Simulation summary

Calculations on Cu2ZnSnS4 [I-42m] with r2SCAN meta-GGA yield a volume of the unit cell (Z = 2) of 317.0 Å³.
Calculations on AlSeH [P1, no. 1] with rVV10 yield a cell volume (6 atoms) of 129.3 Å³.
Calculations on WN [P63/mmc] with optB86b-vdW yield a conventional cell volume (4 atoms) of 40.56 Å³.
Calculations on BaHOBr [P6$_{3}$mc, no. 186] with SevenNet-l3i5 (machine-learned potential) yield a volume of the unit cell of 197.3 Å³, a number of formula units Z of 2 and a volume per atom of 24.66 Å³.